NiPd2Zn5 (I4/mmm) by DFT-r2SCAN → ρλ product along the least favorable axis 9.78 ×10⁻¹⁶ Ω m²
Na4Yb2SiP4 (Cc) by DFT-r2SCAN → ρλ product along the least favorable axis 405 ×10⁻¹⁶ Ω m²